DFT results

According to SevenNet-0 (machine-learned potential), monoclinic LaTaO4 has a cell volume V (Z = 4) of 335.4 Å³ and a volume per atom of 13.98 Å³.
At the PET-OMat-S+D3(BJ) (machine-learned potential) level, Bi1 Cs2 O4 V1 [C2] shows a cell volume V (16 atoms) of 383.1 Å³.
According to r²SCAN, Ir1 Ni2 Ru1 [Cm] has a unit-cell volume (Z = 2) of 98.00 Å³.
According to vdW-DF2, B2 F8 Mg1 [C2/m] has a volume of the unit cell of 260.0 Å³ and a number of formula units Z of 2.
According to r²SCAN, Al1 In4 P1 Sb4 [R3m] has a cell volume V (hexagonal axes, 30 atoms) of 961.1 Å³.
At the HSEsol level, Ta6Ni7 [R-3m] shows a unit cell volume (hexagonal axes) of 518.1 Å³, a number of atoms in the cell of 39 and a volume per atom of 13.28 Å³.
According to r²SCAN, cubic perovskite SrMnO3 has a conventional cell volume of 54.50 Å³ and a number of atoms in the cell of 5.
At the GGA-PBE level, Heusler MnPd2Ge [Fm-3m] shows a unit cell volume of 240.8 Å³ and a number of formula units Z of 4.
At the MS-PBEl level, Al1 Co1 Ni1 Ti1 [P4222] shows a cell volume (16 atoms) of 199.0 Å³.
At the r2SCAN+U level, O11 Ta2 W2 [C2/m] shows a unit cell volume (Z = 2) of 415.2 Å³ and a volume per atom of 13.84 Å³.
According to r²SCAN, Cd1 Pb4 Te5 [C2/m] has a unit-cell volume (Z = 2) of 669.6 Å³ and a volume per atom of 33.48 Å³.
According to GGA-PBE, Ge1 Se1 Sn1 Te1 [Cm] has a cell volume V of 465.6 Å³ and a number of formula units Z of 4.
At the r²SCAN level, Pb3 S1 Se2 Te1 Zn1 [Amm2] shows a volume of the unit cell of 477.2 Å³ and a number of formula units Z of 2.
At the HSE level, Cl3 H3 Mg1 S1 [Pm] shows a unit-cell volume (Z = 1) of 131.2 Å³.
According to r²SCAN, As2 Ba1 Cr1 K2 [C2/m] has a cell volume V (24 atoms) of 777.1 Å³.
At the r²SCAN level, B1 Ta1 W1 [P4/mbm] shows a conventional cell volume of 154.9 Å³, a number of formula units Z of 4 and a volume per atom of 12.91 Å³.
According to r²SCAN, Co1 Fe6 [R-3m] has a cell volume (hexagonal axes, 21 atoms) of 242.3 Å³.
According to r²SCAN, Ru2Rh2Ga3Sn2 [Cmmm] has a conventional cell volume (18 atoms) of 282.8 Å³.
According to RPBE, α-Zr [P63/mmc] has a conventional cell volume (2 atoms) of 48.06 Å³.
According to MACE-MPA-0 (machine-learned potential), Cu2 Mo1 Ni1 [P4mm] has a unit cell volume (Z = 1) of 50.96 Å³.
At the r²SCAN level, N3 Zn1 Zr2 [R3m] shows a unit cell volume (hexagonal axes) of 220.7 Å³, a number of atoms in the cell of 18 and a volume per atom of 12.26 Å³.
At the GGA-PBEsol level, C2 Si2 Ti3 V1 [Pmm2] shows a unit cell volume of 103.2 Å³, a number of atoms in the cell of 8 and a volume per atom of 12.90 Å³.
According to r²SCAN, In3 Ti5 [Cmmm] has a cell volume (Z = 2) of 297.3 Å³.
At the r2SCAN+SOC level, TiCu2Al3 [Pm] shows a cell volume V (6 atoms) of 84.99 Å³.
At the GGA-PBEsol level, Al1 B1 Sb2 [P3m1] shows a unit cell volume of 278.4 Å³ and a number of atoms in the cell of 12.
At the MS0 level, Br3 Cs1 Sn1 [R-3c] shows a unit cell volume (hexagonal axes) of 1183 Å³ and a number of formula units Z of 6.
According to r²SCAN, Ca2 Sr1 [Immm] has a conventional cell volume (6 atoms) of 283.9 Å³.
At the r²SCAN level, Ho2PtGa8 [P4/mmm] shows a unit cell volume (Z = 1) of 202.9 Å³.
At the HSE level, Ni2 Pb3 Sn1 Zn1 [Cm] shows a unit cell volume (14 atoms) of 297.8 Å³.
According to N12, Pb3 S4 Sn1 [C2/c] has a unit cell volume (32 atoms) of 824.3 Å³.
According to rev-vdW-DF2, δ′-LiAl3 [Pm-3m] has a conventional cell volume of 65.08 Å³ and a number of formula units Z of 1.
According to HISS, zinc-blende SrO has a unit cell volume of 172.2 Å³ and a number of formula units Z of 4.